First-principles data

W-Ni compound W4Ni in I4/m, #87, -3% isotropic strain within the (001) plane / optB88-vdW / calculated bandgap energy: 0.0 eV